compound  symmetry  functional  S$_{vib}$(50 K) [J/(mol K)]  S$_{vib}$(100 K) [J/(mol K)]  S$_{vib}$(200 K) [J/(mol K)]  S$_{vib}$(298 K) [J/(mol K)]  S$_{vib}$(600 K) [J/(mol K)]  S$_{vib}$(1000 K) [J/(mol K)]
cubic Ni-I boracite (Ni$_{3}$B$_{7}$O$_{13}$I)  -  r²SCAN+U  24  72  182  293  581  847
ZrGa2  Cmmm  r2SCAN meta-GGA  8.7  33.3  74.4  102.0  152.7  190.8